rhombohedral strontium metasilicate in R-3 | HSE06+BSE | real part of the complex refractive index at 589 nm with excitonic effects: 1.909; vs measured: SrSiO3 (monoclinic): refractive index = 1.637 (at 589 nm, larger of two listed indices)
rhombohedral BeZnSe2 in R3m, [0001] axis strained uniaxially by +1% | HSE06+BSE | real part of the complex refractive index at 589 nm with excitonic effects: 2.735
high-pressure clinoenstatite (magnesium metasilicate), +1.8% shear, axes [001] and [010] | HSE06+BSE | real part of the complex refractive index at 589 nm with excitonic effects: 1.719; vs measured: unstrained MgSiO3 (clinoenstatite): refractive index = 1.66 (at 589 nm, single listed index)
monoclinic CaPb2TeO6 in C2/m | HSE06+BSE | real part of the complex refractive index at 589 nm with excitonic effects: 2.382
tetragonal ordered Mg0.5Zn0.5BeS2 in P-42m | HSE06+BSE | real part of the complex refractive index at 589 nm with excitonic effects: 2.436
2H-aluminium nitride, +2.25% shear, axes [0001] and [11-20] | HSE06+BSE | real part of the complex refractive index at 589 nm with excitonic effects: 2.211; vs measured: unstrained AlN (P63mc): refractive index = 2.15 (infrared)
cubic Mg2RuH6 in Fm-3m, [111] axis strained uniaxially by -1% | HSE06+BSE | real part of the complex refractive index at 589 nm with excitonic effects: 2.409
CdHfN2 in I-42d, on the lattice of ZnHfN2 | HSE06+BSE | real part of the complex refractive index at 589 nm with excitonic effects: 2.648